First-principles data

triclinic C20H24CoN14O4 in #2
functional: r²SCAN+rVV10
shear modulus of elasticity: 6.3 GPa
modulus of elasticity in tension: 16.9 GPa
Poisson ratio: 0.34
mass per unit volume: 1.66 g/cc
bulk modulus of elasticity: 12.6 GPa
elastic anisotropy (universal index): 7.5

Bi4Ta2O11 in P-1, Bi vacancy, site 2i at 0.26 0.37 0.02, in the growth that favours it most
functional: r²SCAN with HSE06 band edges
formation energy (EF = Eg/2): 0.61 eV

triclinic Hf2ON2 in #1
functional: r2SCAN
energy above the convex hull: 2 meV per atom
cohesive energy (E_coh): 7.49 eV atom⁻¹
mass per unit volume: 10.5 g/cc
SOC-corrected formation energy: -2.462 eV atom⁻¹

Bi3AsSe6 in R3m
functional: evGW0@r²SCAN
calculated VBM–CBM gap: 0.44 eV